First-principles data

formula  space group  functional  result  measured
cristobalite-type BAsO4  -  DFT-r2SCAN  mass density 3.63 g/cm³; signed distance to the hull of all other phases (positive above) -50 meV atom⁻¹  density 3.64 g/cm³
ReMn3C  P4/mmm, No. 123  DFT-r2SCAN  mass density 9.46 g/cm³; signed distance to the hull of all other phases (positive above) 29 meV atom⁻¹; cohesive energy Ec 5.01 eV atom⁻¹; DOS at the Fermi level 0.39 per eV per atom  -